CuHg(SeO3)2 [P21/c, #14], on the r2SCAN structure
functional: r2SCAN with independent particles and HSE06's gap, where absorption reaches 1 per μm
calculated optical gap E_opt: 3.92 eV

LiMnPO4 (LMP) [Cmcm, #63], at 300 K
functional: r2SCAN+U
intragrain lattice thermal conductivity along a for a grain size of 100 nm: 5.0 W m⁻¹ K⁻¹
grain-interior phonon thermal conductivity parallel to b at 100 nm grain size: 3.8 W m⁻¹ K⁻¹
phonon thermal conductivity in the c direction inside one 100 nm grain: 4.9 W m⁻¹ K⁻¹